Simulation summary

Crystal; Symmetry; Method; Remark; Result
ZrS3; Cmcm; HSE06+SOC; -; S (undoped, 900 K) -438 uV/K
Mo2CuBiO8; P1; r2SCAN+SOC; "The undoped crystal's own electrons and holes change the coefficient by 10 μV/K or more up to 10¹⁸ per cm³ at 600 K and up to 10²⁰ at 900 K, and the second set's often at heavier doping and lower temperature too. Those values, of which some even have their sign reversed, hang on the gap, and on giving electrons and holes the same relaxation time. r2SCAN usually makes a gap too narrow. HSE06 gives these bands a gap of 1.65 eV; The holes are so heavy that they may hop rather than move in bands, which the calculation assumes"; "S (undoped, 600 K) -489 uV/K; S (undoped, 900 K) -353 uV/K"